{"formula": "ZnSc2O4", "sg": "Fd-3m", "xc": "r2SCAN", "Zn 3d electron count per atom (filled states)": 10, "occupied Zn 3d band center relative to the valence band maximum [eV]": -4.11, "Sc 3d electron count per atom (filled states)": 1.2, "occupied Sc 3d band center relative to the valence band maximum [eV]": -2.29, "O 2p electron count per atom (filled states)": 5.1, "occupied O 2p band center relative to the valence band maximum [eV]": -1.89}
{"formula": "HgInIBr4", "sg": "C2/m", "xc": "r2SCAN+rVV10", "modulus of the iodine nuclear quadrupole coupling e²Qq/h [MHz]": 1003, "highest pure quadrupole resonance frequency of iodine [MHz]": 271}
{"formula": "tetragonal HfTiSnO6", "sg": "P42nm", "xc": "r2SCAN shifted to the HSE06 gap", "ordinary index n_o at 589 nm (E ⊥ c)": 2.13, "refractive index along the c axis at 589 nm": 2.25}
{"formula": "rhombohedral Hf2BTe", "sg": "R-3m", "case": "neutral Vac_B defect, 28-atom cell, from the pure elements", "xc": "r2SCAN", "defect formation enthalpy ΔH_f [eV]": 2.63}
{"formula": "orthorhombic PbReO4Cl", "sg": "Pmn21", "case": "holes", "xc": "HSE06 + spin-orbit coupling", "peak τ-scaled power factor σS²/τ at room temperature [×10¹⁰ W/(m K² s)]": 7.6, "peak τ-scaled power factor σS²/τ at 600 K [×10¹⁰ W/(m K² s)]": 11, "peak τ-scaled power factor σS²/τ at 900 K [×10¹⁰ W/(m K² s)]": 14}
{"formula": "orthorhombic Sc2AlN3", "sg": "Pmmm", "xc": "PBEsol", "remark": "doubtful", "lowest Γ-point phonon frequency excluding acoustic modes (imaginary reported as negative) [1/cm]": 112.3}
{"formula": "orthorhombic TlCuPuS3", "sg": "Cmcm", "xc": "r2SCAN", "average volume of thallium atoms by Bader partitioning [Å3]": 30.0, "average volume of copper atoms by Bader partitioning [Å3]": 13.0, "average volume of plutonium atoms by Bader partitioning [Å3]": 18.6, "average volume of sulfur atoms by Bader partitioning [Å3]": 27.2}
{"formula": "tetragonal CaAuIn6", "sg": "P4/mmm", "xc": "r2SCAN", "formation energy from the elements [eV per atom]": -0.29}
{"formula": "tetragonal Ag5Al4", "sg": "I4/mmm", "xc": "r2SCAN", "ε″ (interband, 3 eV)": 11, "ε″ (interband, 5 eV)": 3.2}
{"formula": "triclinic CuPtF6", "sg": "P-1", "xc": "r2SCAN", "magnetization [T]": 0.12}
{"formula": "Sc2IrCo", "sg": "P4/mmm", "xc": "PET-OMat-S (machine-learned potential)", "bulk modulus B [GPa]": 138}
{"formula": "tetragonal YIrPtGe2", "sg": "P4/nmm", "xc": "r2SCAN", "width of the hyperbolic region [eV]": 0.00, "avg. Im ε_inter for λ from 800 to 2500 nm": 27}
{"formula": "TaNi3(001) deposited on TaAs(101)", "xc": "r2SCAN+rVV10", "work per unit area to separate the interface into two free surfaces [J m⁻²]": 3.67, "shortest nearest-neighbor distance across the interface [Å]": 2.17, "work function difference (TaNi3 minus TaAs) [eV]": 0.244}
{"formula": "rhombohedral Mn2Ti3AlS8", "sg": "R-3m", "xc": "PBEsol", "formation energy from the elements [eV per atom]": -1.13}
{"formula": "orthorhombic Cr2InB2", "sg": "Cmmm", "case": "+4.5% uniaxial strain along [010]", "xc": "SevenNet-l3i5 (machine-learned potential)", "energy difference ΔE with respect to the unstrained lattice [meV atom⁻¹]": 7.456, "uniaxial normal stress (compression negative) [GPa]": 4.754}
{"formula": "trigonal K3Na2Hf3Ti4Te14", "sg": "P-3m1", "case": "double counting: fixed, bands: r2scan, kelvin: 600", "xc": "r2SCAN+DMFT at 600 K with a fixed double counting", "smaller of the magnetic-ion shares of the valence and conduction band edge states in DMFT, taken as 0 when no gap exists or a wide band sets it [%]": 0.00}
{"formula": "Cu2ZrS3", "sg": "P21/m", "xc": "r2SCAN+rVV10", "E_above_hull [meV atom⁻¹]": 85, "E_coh [eV per atom]": 4.86, "density ρ [g/cm^3]": 4.54}
{"formula": "orthorhombic KPtGe2", "sg": "Cmcm", "xc": "r2SCAN", "volume per atom [Å³/atom]": 23.4}
{"formula": "α-La2S3", "xc": "r2SCAN+rVV10", "single-crystal elastic constant C44 [GPa]": 44.4, "single-crystal elastic constant C55 [GPa]": 40.3, "single-crystal elastic constant C66 [GPa]": 36.5}
{"formula": "calomel (HgCl)", "case": "on the r2SCAN+rVV10 structure", "xc": "r2SCAN0", "computed E_gap [eV]": 4.23, "lab value": "band gap = 3.5 eV"}
{"formula": "rhombohedral FrAmCl6", "sg": "R-3m", "xc": "r2SCAN+rVV10", "ΔE to next VB (same spin) [eV]": 0.02}
{"formula": "2H-WS2", "sg": "P63/mmc", "case": "Ni_W defect, in the growth that favours it most", "xc": "r2SCAN+rVV10 with HSE06 band edges", "formation energy at the VBM for charge state -4 [eV]": 8.61}
{"formula": "LaCuGa2Al4", "sg": "P4/mmm", "xc": "r2SCAN", "mean Bader charge on lanthanum atoms [e]": 1.40, "mean Bader charge on copper atoms [e]": -2.50, "mean Bader charge on gallium atoms [e]": -1.84, "mean Bader charge on aluminum atoms [e]": 1.20}
{"formula": "tetragonal Yb2Zr2O5Se2", "sg": "I4/mmm", "xc": "r2SCAN", "O 2p electron count per atom (filled states)": 4.9, "O 2p-band center vs. E_F (occupied states) [eV]": -4.16, "Se 4p electron count per atom (filled states)": 4.5, "Se 4p-band center vs. E_F (occupied states) [eV]": -1.74}
{"formula": "cubic Pd2ZrGa", "sg": "Fm-3m", "xc": "r2SCAN", "volume per atom [Å³/atom]": 16.5}
{"formula": "rhombohedral Li2Ni2Si", "sg": "R-3m", "xc": "r2SCAN+DMFT at 600 K with a fixed double counting", "smaller of the magnetic-ion shares of the valence and conduction band edge states in DMFT, taken as 0 when no gap exists or a wide band sets it [%]": 0.00}
{"formula": "trigonal Ca3Mg2Cu2As4", "sg": "P-3m1", "xc": "PBE0", "computed E_gap [eV]": 1.63}
{"formula": "tetragonal Rb2AgBiCl6", "sg": "I4/m", "xc": "r2SCAN+rVV10", "formation energy from the elements [eV per atom]": -1.60}
{"formula": "stannite Ag2CdSnS4", "xc": "r2SCAN+rVV10", "elastic shear modulus [GPa]": 12.9, "elastic modulus [GPa]": 36.1, "Poisson's coefficient ν": 0.40, "density ρ [g/cm^3]": 4.94, "bulk modulus B [GPa]": 61.0, "elastic anisotropy (universal index)": 1.2, "lab value": "Ag2CdSnS4 (orthorhombic): density = 4.9521 g/cm³ (X-ray density)"}
{"formula": "orthorhombic Cs2PtBr3Cl", "sg": "Amm2", "xc": "r2SCAN+rVV10", "Cl 3p electron count per atom (filled states)": 5.5, "occupied Cl 3p band center relative to the valence band maximum [eV]": -2.74}
{"formula": "MnThTe3", "sg": "Cmcm", "xc": "r2SCAN+rVV10", "effective hole mass along the crystallographic c axis [m_e]": 0.18, "m_h* (∥ a) [m_e]": 0.59, "b-axis hole mass m_h,b [m_e]": 0.61}
{"formula": "monoclinic CaMoN3", "sg": "C2/m", "xc": "r2SCAN", "maximum directional lattice thermal conductivity at room temperature from the Boltzmann transport equation with r2SCAN [W/(m·K)]": 9.88}